Calculated properties

tetragonal silver zinc phosphate (I-4, No. 82) / PBEsol+U / unit cell volume (14 atoms) 189.6 Å³ / volume per atom 13.54 Å³
CuScS2 (P3m1) / hybrid DFT (HSE06) / unit cell volume 73.64 Å³ / number of atoms in the cell 4
hexagonal VNb4N6 (P-6c2, No. 188) / DFT (r2SCAN) / unit cell volume (Z = 2) 237.4 Å³
Al4N3As (R3m) / PET-MAD-S 1.6 (machine-learned potential) / unit cell volume (hexagonal axes) 321.0 Å³ / number of atoms in the cell 24 / volume per atom 13.37 Å³
cubic GaIn3P4 (P-43m, No. 215) / DFT (LDA) / unit cell volume 188.1 Å³ / number of atoms in the cell 8
tetragonal CuLaSiN (P4/nmm, No. 129) / DFT (r2SCAN) / unit cell volume (8 atoms) 126.3 Å³
orthorhombic cobalt monoboride (Pnma, No. 62) / DFT (PBE) / unit cell volume (Z = 4) 61.87 Å³
rocksalt indium nitride / PET-MAD-S 1.6 (machine-learned potential) / unit cell volume 100.7 Å³ / number of atoms in the cell 8 / volume per atom 12.59 Å³